Computed values

Task: estimate the DFT (PBE) result for tetragonal Os₂PrSi₂ (I4/mmm) (remark: 4f moments left out).
Answer: total magnetic moment per formula unit 0.00 μ_B

Task: estimate the r2SCAN+U result for orthorhombic O₄SrV₂ (Pmmn).
Answer: net magnetic moment 0.00 μB per formula unit

Task: estimate the r2SCAN meta-GGA result for YMnCoGe2 (F222) (remark: another spin order may be lower).
Answer: total magnetic moment per formula unit 4.91 μB

Task: estimate the r2SCAN meta-GGA result for Zr5Co2Cu (I4/mcm).
Answer: net magnetic moment 0.00 μB per formula unit

Task: estimate the r2SCAN+rVV10 result for cubic BiRhTh (F4̄3m).
Answer: magnetic moment 0.00 μB/formula unit

Q: What does DFT (PBE) give for monoclinic Cl₂MoO (C2/m)?
A: The net magnetic moment is 0.00 μB per formula unit.

Task: estimate the r2SCAN meta-GGA result for orthorhombic Co₂In₂La₇ (Cmmm).
Answer: total spin moment 0.00 μB/formula unit

Q: What does HSE06 hybrid DFT give for tetragonal Ni₂Pd₉Se (P4/mmm) (remark: doubtful; another spin order may be lower)?
A: The total spin moment is 5.65 μB/formula unit.

Q: What does r2SCAN meta-GGA give for monoclinic KMnO₃Rb₂ (C2/m)?
A: The total spin moment is 0.00 μB/formula unit.

Q: What does r2SCAN meta-GGA give for cubic Sn₃U (Pm3̄m)?
A: The total spin moment is 0.00 μB per formula unit.

Q: What does r2SCAN+rVV10 give for tetragonal Ag₂Si₂Sr (I4/mmm)?
A: The total magnetic moment is 0.00 μB per formula unit.

Task: estimate the r2SCAN+rVV10 result for Ba3Ge4Te (R3c).
Answer: net magnetic moment 0.00 μB per formula unit

Task: estimate the r2SCAN+rVV10 result for monoclinic Cs₂O₅Se₂ (C2/c).
Answer: total moment μ_tot 0.00 μB per formula unit

Q: What does WC give for NiAg (P-6m2) (remark: doubtful)?
A: The total spin moment per formula unit is 0.32 μB.

Task: estimate the r2SCAN meta-GGA result for orthorhombic Cr₂O₆Sn (Aea2) (remark: another spin order may be lower).
Answer: total spin moment 4.00 μB/formula unit

Q: What does HSE06+D3 give for tetragonal Cs₂GeMgS₄ (P4₂/nnm)?
A: The net moment is 0.00 μB/formula unit.

Q: What does HSE06 hybrid DFT give for cubic O₃TiV (Pm3̄m) (remark: not the ground state)?
A: The net magnetic moment is 3.0 μB/formula unit.

Task: estimate the r2SCANh result for rhombohedral Ba₂O₆PrSb (R3̄) (remark: 4f moments left out).
Answer: net magnetic moment 0.00 μB/formula unit

Q: What does r2SCAN meta-GGA give for monoclinic Ba₇Ga₃₂O₅₆Pb (C2)?
A: The magnetic moment is 0.00 μB/formula unit.

Task: estimate the r2SCAN+U result for monoclinic CsMo₂O₁₃P₃ (P2₁).
Answer: net magnetic moment 0.00 μB/formula unit

Task: estimate the r2SCAN+rVV10 result for triclinic NO₄Zr (P1̄).
Answer: total spin moment per formula unit 0.00 μB

Task: estimate the r2SCAN+rVV10 result for monoclinic GeSn₂Sr₃Te₆ (Pm).
Answer: total spin moment 0.00 μB per formula unit

Q: What does revTPSS give for monoclinic CrS₄V₂ (C2/m)?
A: The net moment per formula unit is 0.00 μB.

Q: What does DFT (PBEsol) give for tetragonal Cu₅Fe₃ (P4mm) (remark: another spin order may be lower)?
A: The net magnetic moment is 7.58 μB/formula unit.

Q: What does HSE06+D3 give for orthorhombic Br₂In (Pnna)?
A: The magnetic moment per formula unit is 0.00 μB.

Task: estimate the r2SCAN meta-GGA result for AcTcGe3 (Pm-3n).
Answer: total magnetic moment per formula unit 0.00 μ_B

Task: estimate the r2SCAN meta-GGA result for orthorhombic BiCl₅Hg₂ (Pmc2₁).
Answer: total magnetic moment 0.00 μB per formula unit

Task: estimate the PBEsol+D3(BJ) result for cubic NpTe (Pm3̄m).
Answer: magnetic moment 4.64 μB/formula unit

Task: estimate the SCAN result for monoclinic CdCuO₆Se₂ (P2₁/c) (remark: in its own antiferromagnetic order).
Answer: magnetic moment per formula unit 0.00 μB

Q: What does HSEsol give for Ba2O(O2) (I41/amd)?
A: The net moment is 0.00 μB/formula unit.

Task: estimate the r2SCAN+rVV10 result for monoclinic F₇GaPb (P2₁).
Answer: magnetic moment 0.00 μB/formula unit

Task: estimate the r2SCAN meta-GGA result for trigonal Fe₇NiPtTa₃ (P3m1).
Answer: total spin moment 0.00 μB per formula unit